Computed values

Within PBEsol+DMFT, IrNiSi (P4/nmm) is found to have a Sommerfeld constant of 7.326 mJ/(mol K²). Pt<sub>5</sub>Pd (P2/m) was studied in PBEsol+DMFT, where its Sommerfeld constant equals 16.860 mJ/(mol K²). RhPt3 (Pmmm) was studied in PBEsol+DMFT, where its Sommerfeld constant equals 21.684 mJ/(mol K²). Within PBEsol+DMFT, BaRh2Ga5 (C2/m) is found to have a Sommerfeld constant of 8.640 mJ/(mol K²). CrMn<sub>2</sub>C (Cmcm) was studied in PBEsol+DMFT, where its Sommerfeld constant equals 14.324 mJ/(mol K²). PdNi (P3m1) was studied in PBEsol+DMFT, where its Sommerfeld constant equals 34.56 mJ/(mol K²). Within PBEsol+DMFT, ordered Hf<sub>0.5</sub>Ti<sub>0.5</sub>Au (P4mm) (at 5 GPa) is found to have a Sommerfeld constant of 2.556 mJ/(mol K²). Ni<sub>5</sub>GaP (P4/mmm) was studied in PBEsol+DMFT, where its Sommerfeld constant equals 3.325 mJ/(mol K²). B11 TiAg (uniaxial [110] strain of +2.4%) was studied in PBEsol+DMFT, where its Sommerfeld constant equals 1.754 mJ/(mol K²). Within PBEsol+DMFT, Fe5Co3B8 (Cm) is found to have a Sommerfeld constant of 100.98 mJ/(mol K²). CrIr<sub>3</sub> (Pm-3m) (uniaxial [111] strain of -0.75%) was studied in PBEsol+DMFT, where its Sommerfeld constant equals 17.480 mJ/(mol K²). When ScRh (CsCl type, Pm-3m) is measured, the Sommerfeld coefficient is 1.57 mJ/(mol K²). ScRh (P4/mmm) was studied in PBEsol+DMFT, where its Sommerfeld constant equals 1.692 mJ/(mol K²). Within PBEsol+DMFT, SrCu<sub>2</sub>S<sub>4</sub> (I4<sub>1</sub>/a) is found to have a Sommerfeld constant of 4.662 mJ/(mol K²). nickel monophosphide (NiP) (Cmcm) (cell parameters taken from MoP) was studied in PBEsol+DMFT, where its Sommerfeld constant equals 2.736 mJ/(mol K²). Within PBEsol+DMFT, Co<sub>2</sub>Zn<sub>2</sub>Ni<sub>3</sub> (R3m) is found to have a Sommerfeld constant of 88.41 mJ/(mol K²). TiCrRu5Ir (Amm2) (under an applied pressure of 4 GPa) was studied in PBEsol+DMFT, where its Sommerfeld constant equals 21.888 mJ/(mol K²). ordered W<sub>0.25</sub>Mo<sub>0.75</sub>P<sub>1.5</sub>Sb<sub>0.5</sub> (Cm) was studied in PBEsol+DMFT, where its Sommerfeld constant equals 1.269 mJ/(mol K²). CoPt5Cu6 (P-62m) was studied in PBEsol+DMFT, where its Sommerfeld constant equals 45.23 mJ/(mol K²). CaMgRh2Si2 (P-3m1) was studied in PBEsol+DMFT, where its Sommerfeld constant equals 8.478 mJ/(mol K²). Within PBEsol+DMFT, PtIr2Cu (P4/mmm) is found to have a Sommerfeld constant of 9.096 mJ/(mol K²). Within PBEsol+DMFT, Mn<sub>3</sub>Ir (Pm-3m) is found to have a Sommerfeld constant of 31.012 mJ/(mol K²). Within PBEsol+DMFT, Co3PtCu4 (P2/m) is found to have a Sommerfeld constant of 162.72 mJ/(mol K²). Within PBEsol+DMFT, HfTi<sub>2</sub>Zn<sub>3</sub> (P4/mmm) is found to have a Sommerfeld constant of 3.804 mJ/(mol K²). Within PBEsol+DMFT, Co<sub>2</sub>Ni(100) (I4/mmm) (3.7-Å-thick slab) is found to have a Sommerfeld constant of 114.30 mJ/(mol K²).